DFT results

glassy silicon-hydrogen (57 at.% Si and 43 at.% H, ρ = 1.769 g/cm³) by r2SCAN+rVV10 (remark: a learned potential made the glass) => Born effective charge averaged over H atoms -0.53 e, Born effective charge averaged over Si atoms 0.40 e
glassy Ti0.39Y0.35Zr0.26O1.82 by r2SCAN+rVV10 (remark: a learned potential made the glass) => Born effective charge averaged over O atoms -2.52 e, Born effective charge averaged over Ti atoms 4.75 e, Born effective charge averaged over Y atoms 3.99 e, Born effective charge averaged over Zr atoms 5.21 e
glassy Al0.58Si0.25Ti0.11La0.06O1.68 by r2SCAN+rVV10 (remark: a learned potential made the glass) => Born effective charge averaged over Al atoms 2.84 e, Born effective charge averaged over La atoms 4.03 e, Born effective charge averaged over O atoms -1.88 e, Born effective charge averaged over Si atoms 3.28 e, Born effective charge averaged over Ti atoms 3.97 e
glassy Ti0.8Nb0.12Pb0.08O1.98 by r2SCAN+rVV10 (remark: a learned potential made the glass) => Born effective charge averaged over Nb atoms 6.46 e, Born effective charge averaged over O atoms -2.67 e, Born effective charge averaged over Pb atoms 3.50 e, Born effective charge averaged over Ti atoms 5.30 e
glassy zirconium hafnium aluminum oxynitride (Zr0.69Hf0.24Al0.07O0.786N0.786) by r2SCAN+rVV10 (remark: a learned potential made the glass) => Born effective charge averaged over Al atoms 2.90 e, Born effective charge averaged over Hf atoms 4.79 e, Born effective charge averaged over N atoms -3.41 e, Born effective charge averaged over O atoms -2.73 e, Born effective charge averaged over Zr atoms 5.04 e
glassy Nb0.71Te0.29O2.35 by r2SCAN+rVV10 (remark: a learned potential made the glass) => Born effective charge averaged over Nb atoms 6.27 e, Born effective charge averaged over O atoms -2.46 e, Born effective charge averaged over Te atoms 4.66 e
glassy As0.3Te0.26Sb0.24Se0.2 by r2SCAN+rVV10 (remark: a learned potential made the glass) => Born effective charge averaged over As atoms 0.40 e, Born effective charge averaged over Sb atoms 3.13 e, Born effective charge averaged over Se atoms -2.25 e, Born effective charge averaged over Te atoms -1.49 e
glassy Li0.35Si0.3B0.27Al0.08O1.3 by r2SCAN+rVV10 (remark: a learned potential made the glass) => Born effective charge averaged over Al atoms 2.66 e, Born effective charge averaged over B atoms 2.13 e, Born effective charge averaged over Li atoms 1.06 e, Born effective charge averaged over O atoms -1.61 e, Born effective charge averaged over Si atoms 3.11 e